First-principles data

r2SCAN+rVV10 with HSE06 band edges gives an In-on-Cu antisite defect in CuGeInSe4 (I-4, tetragonal) (remark: further charges may be stable) a (2+/0) charge transition level above the VBM of 1.11 eV and a (2+/0) charge transition level below the CBM of 0.62 eV.
PET-OMat-S (machine-learned potential) gives AgCd2Cu3Si2Te8 (C2, monoclinic) a V/N of 29.6 Å3/atom.
DFT-r2SCAN predicts that LaIrGa (P63/mmc) has an abs(CQ) for Ga of 66.3 MHz and a maximum gallium nuclear quadrupole resonance (NQR) frequency of 33.1 MHz.
rev-vdW-DF2 predicts that Bi2Sb4SeTe8 (Cm, monoclinic) (ε_biax = +3.6% in the (001) plane) has a V/N of 33.8 Å3/atom.
DFT-HSE06 predicts that Bi2HfMgO6 (R3, rhombohedral) has a V/N of 13.6 Å3/atom.
DFT-r2SCAN gives Sr3CaO4 (Cmmm) a Raman shift of the strongest line of 422 cm⁻¹, a % of total integrated Raman intensity in the dominant peak of 89, a differential Raman cross section per unit volume of the strongest line of 2.6 ×10⁻⁹ per cm per sr, a total Raman scattering efficiency of 2.9 ×10⁻⁹ per cm per sr and an isotropic average of the electronic dielectric tensor of 3.53.
DFT (LDA) predicts that ordered Si0.75Ge0.25C (P3m1, trigonal) (remark: doubtful: it includes the strain energy of another functional's geometry) has a total energy with respect to the Cm configuration with 42% unlike-atom pairs of 3.612 meV/atom.
r2SCAN+rVV10 predicts that ordered SnSe0.5S0.5 (P21/m, monoclinic) has a Pugh's ratio B/G of 1.55, a longitudinal elastic wave velocity (vl) of 3.25 km s⁻¹, a vt of 1.92 km s⁻¹, a Debye sound velocity vD of 2.12 km s⁻¹, a Debye temperature of 214 K and a theoretical minimum κL of 0.45 W/m-K.
r2SCAN+rVV10 predicts that P2S7Zr (Fddd, orthorhombic) has a 11 component of the elastic stiffness tensor in Voigt notation of 23.0 GPa, a 12 component of the elastic stiffness tensor in Voigt notation of 13.4 GPa, a 13 component of the elastic stiffness tensor in Voigt notation of 5.3 GPa, a 22 component of the elastic stiffness tensor in Voigt notation of 38.0 GPa, a 23 component of the elastic stiffness tensor in Voigt notation of 8.8 GPa and a 33 component of the elastic stiffness tensor in Voigt notation of 74.8 GPa.
DFT-r2SCAN predicts that Hf3LiO6 (Cm, monoclinic) (using the LiTi3O6 cell parameters) has an average nearest-neighbor distance of 1.946 Å and an average distance from the Hf site to its 6 nearest neighbors of 2.046 Å.
EV93 gives Ba3Ge4In2 (C2/m, monoclinic) an average DOS within approximately ±0.2 eV of the Fermi level of 0.105 states/eV per atom.
DFT-r2SCAN predicts that Cu3In5Y2 (Ibam, orthorhombic) has a Cu–In nearest-neighbor distance of 2.48 Å and an Y–In nearest-neighbor distance of 3.14 Å.